DFT results

Task: estimate the r2SCAN result for tetragonal GeSi2 in I4_1/amd, No. 141 (ε_[100] = -2%, uniaxial) (remark: doubtful: two programs disagree under PBEsol).
Answer: c-axis κ_lat at 300 K 53.28 W/m·K

Q: What does PBEsol give for tetragonal Sc4Cu4O4SSe3 in P4mm, No. 99 (remark: doubtful)?
A: The c-axis κ_lat at 300 K is 0.680 W/m·K.